{"compound": "rutile ruthenium dioxide", "method": "r2SCAN", "unit cell volume [Å³]": 62.35, "number of atoms in the cell": 6}
{"compound": "monoclinic Ta4CO", "space_group": "#12", "method": "HISS", "unit cell volume [Å³]": 161.5, "number of atoms in the cell": 12, "volume per atom [Å³]": 13.46}
{"compound": "orthorhombic MnFe2Ge2", "space_group": "#51", "method": "r2SCAN", "unit cell volume [Å³]": 140.8, "number of atoms in the cell": 10}
{"compound": "CoCu2Ga7", "space_group": "P4/mnc", "method": "r2SCAN", "cell volume V [Å³]": 584.0, "number of formula units Z": 4}
{"compound": "tetragonal La4GaGe2", "space_group": "#122", "method": "r2SCAN", "cell volume V [Å³]": 828.0, "number of atoms in the cell": 28}
{"compound": "tetragonal Pb3CGe2", "space_group": "#119", "method": "PBE", "unit cell volume [Å³]": 337.2, "number of atoms in the cell": 12}
{"compound": "AcTe", "space_group": "Pm-3m", "method": "r2SCAN+rVV10", "unit cell volume [Å³]": 67.04, "number of formula units Z": 1}
{"compound": "monoclinic C16H6N4O4", "space_group": "#4", "method": "PET-OMAD-S+D3(BJ) (machine-learned potential)", "cell volume [Å³]": 623.5, "number of atoms in the cell": 60}
{"compound": "cubic Mg3NiO4", "space_group": "#221", "method": "LDA", "remark": "not the ground state", "cell volume (Z = 1) [Å³]": 71.34, "volume per atom [Å³]": 8.917}
{"compound": "Nb2GaC MAX phase", "space_group": "P63/mmc", "method": "r2SCAN", "volume of the conventional unit cell (Z = 2) [Å³]": 115.6}
{"compound": "cubic Mg4Co8Al3Si", "space_group": "#221", "method": "PBEsol", "cell volume V [Å³]": 189.5, "number of formula units Z": 1}
{"compound": "Zr6FeTe2", "space_group": "P-62m", "method": "PBEsol", "unit cell volume (9 atoms) [Å³]": 184.5, "volume per atom [Å³]": 20.50}
{"compound": "tetragonal Bi2GeS", "space_group": "#122", "method": "HSE06", "unit cell volume [Å³]": 552.4, "number of formula units Z": 4}
{"compound": "RhPd4Pt15", "space_group": "P4/mmm", "method": "r2SCAN", "volume of the unit cell (20 atoms) [Å³]": 302.8}
{"compound": "tetragonal AgGa2AsS2", "space_group": "#119", "method": "PBEsol", "volume of the conventional unit cell (12 atoms) [Å³]": 259.6}
{"compound": "rhombohedral MoNbCN", "space_group": "#160", "method": "r2SCAN", "conventional cell volume (hexagonal axes) [Å³]": 130.0, "number of formula units Z": 3}
{"compound": "tetragonal nitinol", "space_group": "#129", "method": "PBE", "unit cell volume (Z = 2) [Å³]": 54.96, "volume per atom [Å³]": 13.74}
{"compound": "cubic CaAuBi", "space_group": "#216", "method": "r2SCAN", "unit-cell volume (12 atoms) [Å³]": 329.0}
{"compound": "Eu3Mg2Cu2P4", "space_group": "P-3m1", "method": "r2SCAN", "volume of the unit cell (Z = 1) [Å³]": 226.8, "volume per atom [Å³]": 20.62}
{"compound": "cubic strontium iodide", "space_group": "#225", "method": "r2SCAN", "unit cell volume [Å³]": 520.4, "number of atoms in the cell": 12}
{"compound": "monoclinic Pd2Au2AgCu2", "space_group": "#12", "method": "BEEF-vdW", "unit-cell volume [Å³]": 224.1, "number of atoms in the cell": 14}
{"compound": "tetragonal strontium orthosilicate", "space_group": "#139", "method": "r2SCAN", "cell volume V [Å³]": 168.7, "number of formula units Z": 2, "volume per atom [Å³]": 12.05}
{"compound": "monoclinic Ga4Te5S", "space_group": "#8", "method": "r2SCAN", "volume of the unit cell [Å³]": 659.4, "number of formula units Z": 2}
{"compound": "monoclinic SnOF2", "space_group": "#4", "method": "r2SCAN", "unit cell volume [Å³]": 200.6, "number of atoms in the cell": 16}
{"compound": "orthorhombic Ta6Mo5Mn", "space_group": "#71", "method": "r2SCAN", "unit cell volume [Å³]": 395.5, "number of atoms in the cell": 24}
{"compound": "tetragonal Ba3InS4Cl", "space_group": "#140", "method": "PBE+D3", "conventional cell volume (Z = 4) [Å³]": 992.9}
{"compound": "delta-cesium lead iodide", "method": "revPBE+D3", "unit-cell volume (Z = 4) [Å³]": 898.8}
{"compound": "monoclinic Hg3S2Te", "space_group": "#8", "method": "Stillinger-Weber (force field)", "unit cell volume (Z = 2) [Å³]": 331.7, "volume per atom [Å³]": 27.64}
{"compound": "tetragonal Sc3Ir2Sn", "space_group": "#123", "method": "PBEsol", "conventional cell volume [Å³]": 109.2, "number of atoms in the cell": 6}
{"compound": "cubic MgAuGe", "space_group": "#216", "method": "r2SCAN", "cell volume (12 atoms) [Å³]": 237.4, "volume per atom [Å³]": 19.78}
{"compound": "CrMn2Al", "space_group": "P4/mmm", "method": "PET-OMat-S (machine-learned potential)", "cell volume V [Å³]": 46.72, "number of atoms in the cell": 4}
{"compound": "rhombohedral HfNbGe2", "space_group": "#166", "method": "TPSS", "unit cell volume (hexagonal axes, Z = 3) [Å³]": 226.1}